DFT results

rhombohedral BiGa3In3 in R-3 | r²SCAN | mean In Bader volume: 25.2 Å³ | mean Ga Bader volume: 20.9 Å³ | mean Bi Bader volume: 31.5 Å³
orthorhombic AgF8LiPd2 in Cmmm | r²SCAN | mean Li Bader volume: 3.4 Å³ | mean Ag Bader volume: 16.9 Å³ | mean Pd Bader volume: 13.1 Å³ | mean F Bader volume: 13.9 Å³
tetragonal Bi2CaCs2Mg in P-4m2 | r2SCAN+rVV10 | mean Cs Bader volume: 43.5 Å³ | mean Ca Bader volume: 16.2 Å³ | mean Mg Bader volume: 10.7 Å³ | mean Bi Bader volume: 65.0 Å³
Hf3Pt12Al in P4/mmm | r²SCAN | mean Hf Bader volume: 11.3 Å³ | mean Pt Bader volume: 17.7 Å³ | mean Al Bader volume: 5.7 Å³
tetragonal IrNb2Ta in P42/mmc | r²SCAN | mean Ta Bader volume: 15.3 Å³ | mean Nb Bader volume: 14.6 Å³ | mean Ir Bader volume: 23.6 Å³
Ta2Mn3Fe in P63/mmc | r²SCAN | mean Ta Bader volume: 15.4 Å³ | mean Mn Bader volume: 12.5 Å³ | mean Fe Bader volume: 13.1 Å³
rhombohedral Cs3I8Rb3Sr in R-3m | r2SCAN+rVV10 | mean Cs Bader volume: 41.4 Å³ | mean Rb Bader volume: 30.7 Å³ | mean Sr Bader volume: 20.8 Å³ | mean I Bader volume: 61.2 Å³
rhombohedral Al2N3Ti5 in R-3m | r²SCAN | mean Al Bader volume: 20.7 Å³ | mean Ti Bader volume: 9.7 Å³ | mean N Bader volume: 11.2 Å³